First-principles data

Crystal & Space group & System & Method & Remark & Result \\
\hline
PdSnSe$_3$ & C2/m, no. 12 & electrons in the conduction band & HSE06 with spin–orbit coupling & - & highest power factor over relaxation time (with a coefficient of at least 100 microvolt per K, 600 K) 17 ×10¹⁰ W/(m K² s) \\
Ba$_2$YInS$_5$ & Cmc2$_1$, no. 36 & at a temperature of 600 K & r²SCAN+rVV10 & - & lattice thermal conductivity 1.1 W/(m K); isotopically pure lattice thermal conductivity 1.1 W/(m K); lattice thermal conductivity in 100 nm grains 0.96 W/(m K); lattice thermal diffusivity 0.74 mm²/s; isochoric heat capacity 1.54 MJ/(m³ K); heat capacity weighted anharmonic linewidth percent of frequency 3.9 \\
Ba$_2$InGa$_4$Al$_3$ & P$\bar{4}$m2, no. 115 & - & r²SCAN & - & quadrupole coupling size (In) 167 MHz; highest NQR line (In) 27.9 MHz \\
CsScS$_2$ & P6$_3$/mmc, no. 194 & - & PET-OMAD-S+D3(BJ) (machine-learned potential) & - & lowest optical phonon at the zone centre (negative if imaginary) 53.07 cm⁻¹; mean lattice thermal conductivity at 300 K 5.127 W/(m K); lattice thermal conductivity across the c axis at 300 K 5.492 W/(m K); lattice thermal conductivity along the c axis at 300 K 4.396 W/(m K); mean lattice thermal conductivity at 300 K with a single isotope of each element 5.139 W/(m K) \\
SbC$_2$N$_2$H$_5$F$_6$ & P2$_1$/c, no. 14 & - & r²SCAN+rVV10 & - & bulk modulus 19 GPa \\
AuCu I & - & substitutional Be impurity at the Cu site, on 1 of 16 sublattice sites & PBEsol & - & density of states within about 0.4 eV of the Fermi level 0.297 states/eV per atom \\
Nb$_5$Ni & Cmmm, no. 65 & under 15 GPa pressure & vdW-DF3-opt1 & - & theoretical band gap 0.00 eV \\
Sr3Ce2HfAs6 & C2/m & - & r²SCAN+rVV10 & - & electrons per atom (filled shells, Ce 5d) 2.3; electrons per atom (filled shells, Ce 4f) 1.0; band centre from the valence band top (filled shells, Ce 4f) -0.63 eV; electrons per atom (filled shells, Hf 5d) 2.7; electrons per atom (filled shells, As 4s) 1.6; band centre from the valence band top (filled shells, As 4s) -9.63 eV \\
Sc2Zn3Ga3 & Pmmm & - & r²SCAN & - & elastic constant (C44) 69.4 GPa; elastic constant (C55) 72.1 GPa; elastic constant (C66) 67.7 GPa \\
FeCoAl$_2$ & P4/mmm, no. 123 & - & PBEsol & - & formation energy -0.48 eV per atom \\
Al$_7$P$_4$Sb$_3$ & R3m, no. 160 & - & PBEsol & doubtful & lattice thermal conductivity along the c axis at 300 K 9.430 W/(m K) \\
Ca$_7$SeCl$_{12}$ & R$\bar{3}$, no. 148 & - & HSE06 & - & theoretical band gap 5.77 eV \\